crystal & symmetry & method & remark & electronic thermal conductivity κ$_{e}$ at 300 K estimated using the Wiedemann-Franz law [W m⁻¹ K⁻¹] & K/G & longitudinal elastic wave velocity (v$_{l}$) [km s⁻¹] & shear wave velocity [km s⁻¹] & Debye sound velocity v$_{D}$ [km s⁻¹] & Debye temperature [K] & minimum lattice thermal conductivity κ$_{min}$ [W m⁻¹ K⁻¹] \\
\hline
Al$_{12}$W & Im$\bar{3}$ & DFT-r2SCAN & metallic, and in good metals electrons carry most of the heat & 31 & 1.51 & 6.80 & 4.04 & 4.47 & 523 & 1.3 \\